Within r²SCAN, Ac1 P1 Pd1 (space group I41md) is found to have a unit cell volume of 274.4 Å³, a number of formula units Z of 4 and a volume per atom of 22.87 Å³.